{"compound": "cadmium iodide (CdI2)", "space_group": "P-3m1, #164", "system": "chlorine-on-iodine substitution (site 2 of 5), sublattice concentration 1/30", "method": "HSE06+D3(BJ)", "remark": "doubtful: it includes the strain energy of another functional's geometry", "ΔE_sub [eV]": -0.33}
{"compound": "D011 nickel trialuminide", "system": "platinum-on-nickel substitution, sublattice concentration 1/8", "method": "r²SCAN", "ΔE_sub [eV]": -1.03}
{"compound": "GaAlB2As4", "space_group": "Amm2", "system": "Hg substituting for Ga, 1 in 4", "method": "GGA-PBEsol", "ΔE_sub [eV]": 1.26}
{"compound": "PuIr2", "space_group": "Fd-3m, #227", "system": "lanthanum-on-plutonium substitution, sublattice concentration 1/8", "method": "DFT-LDA", "remark": "doubtful: it includes the strain energy of another functional's geometry", "ΔE_sub [eV]": -0.10}
{"compound": "stannite-type copper cadmium tin selenide", "system": "tellurium-on-selenium substitution, sublattice concentration 1/16", "method": "r²SCAN", "ΔE_sub [eV]": 0.47}
{"compound": "Li2AuSn2", "space_group": "Fddd, #70", "system": "platinum-on-gold substitution, sublattice concentration 1/6", "method": "DFT-LDA", "remark": "doubtful: it includes the strain energy of another functional's geometry", "ΔE_sub [eV]": -0.41}
{"compound": "chalcostibite copper antimony disulfide", "system": "gold-on-copper substitution, sublattice concentration 1/8", "method": "rMS-RPBEl", "remark": "doubtful: it includes the strain energy of another functional's geometry", "ΔE_sub [eV]": 0.92}
{"compound": "Ti2IrAl3", "space_group": "P63/mmc", "system": "Ag substituting for Ir, 1 in 6", "method": "HSE", "ΔE_sub [eV]": 2.33}
{"compound": "PdCu6Zn", "space_group": "P-6m2, #187", "system": "tin-on-zinc substitution, sublattice concentration 1/6", "method": "GGA-PBEsol", "ΔE_sub [eV]": 0.17}
{"compound": "Mg2Zn6S5Se3", "space_group": "P3m1, #156", "system": "lithium-on-zinc substitution (site 3 of 6), sublattice concentration 1/18", "method": "GGA-PBEsol", "ΔE_sub [eV]": 0.26}
{"compound": "Ti5Sn3", "space_group": "P6_3/mcm, #193", "system": "arsenic-on-tin substitution, sublattice concentration 1/12", "method": "r²SCAN", "ΔE_sub [eV]": -1.36}
{"compound": "LaCoGa6", "space_group": "P4/mmm, #123", "system": "indium-on-gallium substitution (next to 2 Co and 3 Ga), sublattice concentration 1/24", "method": "PET-OMAD-S (machine-learned potential)", "ΔE_sub [eV]": 0.32}
{"compound": "orthorhombic calcium titanate", "system": "cerium-on-calcium substitution, sublattice concentration 1/8", "method": "TM", "remark": "doubtful: it includes the strain energy of another functional's geometry", "ΔE_sub [eV]": -0.70}
{"compound": "TaNb2N3", "space_group": "P-3m1, #164", "system": "bismuth-on-niobium substitution (site 1 of 2), sublattice concentration 1/16", "method": "r²SCAN+SOC", "ΔE_sub [eV]": 7.38}
{"compound": "D022 titanium trialuminide", "system": "antimony-on-aluminum substitution (site 1 of 2), sublattice concentration 1/27", "method": "GGA-PBEsol", "ΔE_sub [eV]": 0.46}
{"compound": "WAl5", "space_group": "P6_322, #182", "system": "magnesium-on-tungsten substitution, sublattice concentration 1/8", "method": "r²SCAN+SOC", "ΔE_sub [eV]": 2.22}
{"compound": "Pt2Zn3Sn2", "space_group": "P6_3/mmc, #194", "system": "aluminum-on-zinc substitution (9-fold site), sublattice concentration 1/18", "method": "r²SCAN", "ΔE_sub [eV]": -0.56}
{"compound": "chalcopyrite zinc silicon nitride", "system": "indium-on-zinc substitution, sublattice concentration 1/8", "method": "MACE-MPA-0 (machine-learned potential)", "ΔE_sub [eV]": 1.22}
{"compound": "Ti2ZnSn", "space_group": "P4/mmm", "system": "Pb substituting for Sn, 1 in 8", "method": "SOGGA11", "ΔE_sub [eV]": 0.74}
{"compound": "BiSb3S6", "space_group": "P2_1/m, #11", "system": "germanium-on-antimony substitution (site 1 of 3), sublattice concentration 1/12", "method": "GGA-PBEsol", "ΔE_sub [eV]": 0.46}
{"compound": "Nb2O2F3", "space_group": "C2/c, #15", "system": "sulfur-on-oxygen substitution, sublattice concentration 1/8", "method": "r²SCAN+D3(BJ)", "remark": "doubtful: it includes the strain energy of another functional's geometry", "ΔE_sub [eV]": 3.43}
{"compound": "Hf4ZrCu", "space_group": "P4/mmm, #123", "system": "titanium-on-zirconium substitution, sublattice concentration 1/4", "method": "GGA-PBEsol", "ΔE_sub [eV]": 0.24}
{"compound": "Bi5SbTe9", "space_group": "P3m1, #156", "system": "tin-on-bismuth substitution (site 4 of 5), sublattice concentration 1/15", "method": "r²SCAN+D3(BJ)", "ΔE_sub [eV]": 0.31}
{"compound": "CdHg4Te5", "space_group": "Cm", "system": "In substituting for Hg (site 2 of 2), 1 in 12", "method": "DFT-LDA", "remark": "doubtful", "ΔE_sub [eV]": 0.13}
{"compound": "GeBi4Te7", "space_group": "P-3m1, #164", "system": "phosphorus-on-tellurium substitution (site 3 of 4), sublattice concentration 1/21", "method": "HSE", "remark": "doubtful: it includes the strain energy of another functional's geometry", "ΔE_sub [eV]": 1.63}
{"compound": "Ti3Sn", "space_group": "Pm-3m, #221", "system": "manganese-on-titanium substitution, sublattice concentration 1/24", "method": "HSE", "remark": "doubtful: the cells may be in different spin or electronic states, so their differences needn't come from the stated change", "ΔE_sub [eV]": -2.10}
{"compound": "TaNb2Ge2", "space_group": "P4/mbm, #127", "system": "arsenic-on-germanium substitution, sublattice concentration 1/12", "method": "r²SCAN", "ΔE_sub [eV]": 0.18}
{"compound": "Si4C", "space_group": "Imm2, #44", "system": "gallium-on-silicon substitution (site 2 of 5), sublattice concentration 1/40", "method": "GGA-PBEsol", "remark": "doubtful: it relaxed to a cell whose proportions differ from the given one's by over 8%", "ΔE_sub [eV]": 0.55}
{"compound": "NaMnBi", "space_group": "P4/nmm, #129", "system": "tin-on-bismuth substitution, sublattice concentration 1/8", "method": "MACE-MPA-0 (machine-learned potential)", "remark": "doubtful", "ΔE_sub [eV]": 0.26}
{"compound": "RbScTl2Cl6", "space_group": "R3", "system": "Co substituting for Tl (site 1 of 2), 1 in 6", "method": "r²SCAN", "ΔE_sub [eV]": 2.27}
{"compound": "Zr3GeO8", "space_group": "I-42m, #121", "system": "lithium-on-zirconium substitution (8-fold site), sublattice concentration 1/6", "method": "GGA-PBEsol", "ΔE_sub [eV]": 11.52}
{"compound": "La3Au3Sb4", "space_group": "I-43d", "system": "Bi substituting for Sb, 1 in 16", "method": "optB88-vdW", "remark": "doubtful: it includes the strain energy of another functional's geometry", "ΔE_sub [eV]": 0.33}